First-principles data

TiMo₃W₂PtIr in Pm by PET-OMat-S (machine-learned potential) → G_Hill 86.03 GPa, Young's modulus (Voigt–Reuss–Hill average) 231.6 GPa, Poisson's ratio (Voigt–Reuss–Hill average) 0.346, isotropic aggregate VP 5.028 km/s, polycrystalline transverse sound velocity 2.441 km/s, θD from elastic constants 326.3 K
InGaO₃ II, temperature: 300 by r²SCAN → r2SCAN BTE lattice thermal conductivity along c at 300 K 22.06 W/(m·K)
FeP2O7 in P21 by r2SCAN+U → elastic stiffness C44 49.2 GPa, elastic stiffness C55 20.2 GPa, elastic stiffness C66 49.4 GPa, elastic stiffness C15 -6.5 GPa, elastic stiffness C25 -9.3 GPa, elastic stiffness C35 -3.8 GPa
Zr₄Co₄Ge₇ in I4/mmm by r²SCAN → Co–Ge nearest-neighbor distance 2.44 Å, Ge–Ge nearest-neighbor distance 2.46 Å, Zr–Ge nearest-neighbor distance 2.73 Å
Zr₅GaBi₂ in Pnma by r2SCAN+rVV10 → atomic volume 22 Å3/atom
Pb₅SnS₆ in C2/m by r2SCAN+rVV10 shifted to the HSE06 gap → long-wavelength limit of the optical refractive index n∞ 3.96, optical dielectric constant 15.7, n at 589 nm 4.60, optical anisotropy Δn in the long-wavelength limit 0.006, optical anisotropy Δn (589 nm) 0.067, photon energy at which the direct absorption coefficient reaches 1 μm⁻¹ 0.62 eV
Ni₄CuZn in Cmmm by r²SCAN → D(EF) 1.24 per eV per atom
potassium fluoroboratoberyllate (101̄7) in R32 by r²SCAN → surface energy 0.6 J/m2
SrBiO₃ in R3, T = 300 K by r²SCAN → upper cut-off frequency enclosing 50% of the integrated spectral thermal conductivity κ(ω) 39 cm⁻¹, upper cut-off frequency enclosing 90% of the integrated spectral thermal conductivity κ(ω) 122 cm⁻¹
Rb2USi3O9 in P63/m by HSE → calculated smallest valence-to-conduction band separation at the same k-point 3.55 eV
ScGa₇N₈ in Cm, potassium interstitial by the study of a defect (r2SCAN, against HSE06's band edges, with one trapped carrier's self-interaction removed) → defect formation energy at mid-gap under the most favorable growth conditions 7.83 eV
bismuth chromite in R3̄c by r2SCAN+U → conduction-band effective mass 0.45 m_e
Ca₂ZnO₃ in Cmc2₁, hole-type charge carriers by r2SCAN with spin–orbit coupling → thermoelectric power (TEP) at 600 K with doping of 1e+18 per cubic centimetre 809 uV/K, thermoelectric power (TEP) at 600 K with doping of 1e+19 per cubic centimetre 610 uV/K, thermoelectric power (TEP) at 600 K with doping of 1e+20 per cubic centimetre 412 uV/K, thermoelectric power (TEP) at 600 K with doping of 1e+21 per cubic centimetre 210 uV/K
InAl₅P₂As₄ in P3m1, ε_biax = -1% in the (0001) plane by GGA-PBEsol → atomic volume 23 Å3/atom
Tl₂Sc₂PaS₆ in C2/m by r2SCAN+rVV10 → net magnetic moment μ 0.1 μB/atom
a-Si₀.₇B₀.₃O₁.₈₅/monolayer tungsten diselenide interface by r2SCAN with hybrid band edges (remark: a learned potential made the glass; this method failed its lab check) → ΔEv (barrier for holes) 6.232 eV
MnFeAl in Pnma by r²SCAN → electric field gradient (EFG) Vzz at aluminum nuclei 1.21 ×10²¹ V/m², aluminum electric field gradient (EFG) asymmetry parameter 0.75, Al quadrupolar coupling magnitude 4.29 MHz, highest NQR transition frequency for Al 1.18 MHz
Zn₃WO₆ in C2/c by r²SCAN → formation energy from the elements -1.9 eV per atom
Ca₂Pt₃AgZn₄ in P4̄m2 by r²SCAN → Fermi-level DOS projected onto Ca 3d orbitals (per eV per Ca atom) 0.30, Fermi-level DOS projected onto Pt 5d orbitals (per eV per Pt atom) 0.17, Fermi-level DOS projected onto Ag 4d orbitals (per eV per Ag atom) 0.048, Fermi-level DOS projected onto Zn 3d orbitals (per eV per Zn atom) 0.009
CeAm₂O₆ in P3̄m1 by r²SCAN → net magnetic moment μ 1.1 μB/atom
dipotassium acetylide in I4₁/acd by r²SCAN → bulk modulus K 21 GPa
TlAgTeBr₆ in P312 by HSE → calculated smallest valence-to-conduction band separation at the same k-point 2.55 eV, calculated energy gap including spin-orbit interaction 1.97 eV, calculated spin-orbit-corrected direct band-gap energy 2.24 eV
I-42d AgInSe2(110) on P41212 SiO2(100) by r2SCAN+rVV10 with HSE06 band edges → VBO (AgInSe₂ − SiO₂) 2.81 eV, CBO (AgInSe₂ − SiO₂) -3.87 eV
Mg₂CdZnSe₄ (001) in I4̄2m, terminated by half a plane of Mg, with 2 Se beneath, from the bulk band edges by r2SCAN+rVV10 → VBM depth below vacuum 7.4 eV
film of hexagonal gallium nitride (101̄0) on K2NiF4-type Ba₂ZrS₄(001) by r2SCAN+rVV10 → ideal work of separation 1.41 J/m2, shortest interfacial contact distance 2.41 Å, interface dipole 1.77 eV
Zr2Zn2Ga in P4/mbm by r²SCAN → average Zr Bader charge 1.32 e, average Zn Bader charge -0.97 e, average Ga Bader charge -0.70 e
HfTiAl in P6₃/mmc by GGA-PBEsol (remark: without LO-TO splitting) → ω_max(Γ) 320 cm⁻¹
CuGa₂ in Fm3̄m by r²SCAN → modulus of rigidity 36.3 GPa, Young modulus 96.3 GPa, lateral contraction ratio ν 0.33, density 7.09 g/cm^3, bulk modulus 92.2 GPa, AU 0.65
B₇P₂As₃Sb₂ in R3m, germanium dopant on a phosphorus site (site 1 of 2), 1-in-6 replacement by r2SCAN-L (remark: doubtful: it includes the strain energy of another functional's geometry) → substitution energy 1.3 eV
Sr₂Pb₂DyCu₃O₈ in P4/mmm by r²SCAN → conduction-band effective mass 0.94 m_e
PbLa₃I₃ (110) in I4₁32, terminated by half a plane of La₂I₄, with PbLa₃I₃ beneath by r2SCAN+rVV10 → work function 2.9 eV
Nb₃Ni₃C in Fd3̄m by r²SCAN → bulk modulus K 219 GPa